DFT results

According to r2SCAN, Reuss's bound at 300 K, AlScTeO6 (P312, no. 149) has a r2SCAN Reuss-averaged bulk modulus at 300 K of 171.1 GPa.